Computed values

SrGe2O5 [P-1, triclinic] by rigid-ion Morse (force field) (remark: doubtful) -> unit cell volume (Z = 2) 199.1 Å³
cesium chromium oxide Cs2CrO4 [Pnma, orthorhombic] by r²SCAN -> cell volume V 599.2 Å³, number of atoms in the cell 28, volume per atom 21.40 Å³
B5Al3PSb7 [Pmm2] by r²SCAN -> unit-cell volume 338.9 Å³, number of atoms in the cell 16, volume per atom 21.18 Å³
ZnScAsS [P63mc, hexagonal] by r²SCAN -> unit cell volume 164.3 Å³, number of formula units Z 2
Cu2I3 [Cc] by SevenNet-0 (machine-learned potential) -> cell volume V (20 atoms) 645.0 Å³
beryllium copper iodide BeCu2I4 [I-42m, tetragonal] by r²SCAN -> unit cell volume (Z = 2) 415.6 Å³
LuAuTe2 [R-3m] by HSE06 -> unit cell volume (hexagonal axes) 433.8 Å³, number of atoms in the cell 12, volume per atom 36.15 Å³
yttrium scandium indium nitride YSc3In2N6 [P3m1, trigonal] by LDA -> volume of the unit cell (12 atoms) 142.5 Å³
ZrSi2 [Fddd] by PBEsol -> volume of the unit cell 389.4 Å³, number of formula units Z 8
La2Cu3 [Cmcm] by r²SCAN -> volume of the unit cell (20 atoms) 449.0 Å³
aluminum hafnium oxide AlHf2O3 [Pmmn, orthorhombic] by r²SCAN -> unit cell volume (Z = 2) 160.8 Å³
Ga [R-3m] by r2SCAN+SOC -> unit-cell volume (hexagonal axes, 36 atoms) 779.8 Å³, volume per atom 21.66 Å³
Bi3Ca8SbO2 [Amm2, orthorhombic] by HSE06 -> unit cell volume 740.2 Å³, number of atoms in the cell 28, volume per atom 26.44 Å³
intermetallic HfVW2 [F-43m, cubic] by HSEsol -> cell volume 254.9 Å³, number of atoms in the cell 16
intermetallic MgHf2ZrRh4 [R-3m, rhombohedral] by r²SCAN -> cell volume (hexagonal axes) 404.2 Å³, number of atoms in the cell 24, volume per atom 16.84 Å³
intermetallic NbAlW10 [P-1, triclinic] by PET-MAD-S 1.6 (machine-learned potential) -> unit cell volume (12 atoms) 192.3 Å³, volume per atom 16.03 Å³